Calculated properties

Crystal; Symmetry; Theory; Result
MoAg; Cmmm; r²SCAN; cell volume V (Z = 2) 64.83 Å³
ordered BaS₀.₅Se₀.₅; R3m; PET-OMAD-S (machine-learned potential); "cell volume (hexagonal axes) 401.4 Å³; number of atoms in the cell 12; volume per atom 33.45 Å³"